Simulation summary

Compound	Symmetry	Theory	Result
tetragonal TiAlC2	#123	PBEsol	cell volume 39.30 Å³; number of atoms in the cell 4
beta-TaRu	-	r²SCAN-L	cell volume (2 atoms) 31.85 Å³; volume per atom 15.92 Å³
rhombohedral TlBa2TaO6	#148	r2SCAN	cell volume (hexagonal axes, 30 atoms) 448.5 Å³
ZrNbCo2	P21/m	r2SCAN	cell volume 122.6 Å³; number of atoms in the cell 8
rhombohedral ordered In0.4Ga0.6As0.6Sb0.4	#160	r2SCAN	cell volume (hexagonal axes) 826.2 Å³; number of atoms in the cell 30
matlockite-type SrFCl	-	PET-OMAD-S (machine-learned potential)	cell volume 115.3 Å³; number of formula units Z 2
orthorhombic Rh2SbAs	#31	r2SCAN	cell volume 136.8 Å³; number of formula units Z 2
Se3Br2	C2/m	r²SCAN+D4	cell volume (20 atoms) 700.8 Å³; volume per atom 35.04 Å³
orthorhombic PdCu4	#65	r2SCAN	cell volume 243.8 Å³; number of formula units Z 4; volume per atom 12.19 Å³
orthorhombic Hf3GeO8	#25	MACE-MPA-0 (machine-learned potential)	cell volume (12 atoms) 133.7 Å³
Mn3Fe	Cmmm	r2SCAN	cell volume 108.0 Å³; number of atoms in the cell 8
orthorhombic Sc5Ru4Ga	#65	r2SCAN	cell volume 334.0 Å³; number of formula units Z 2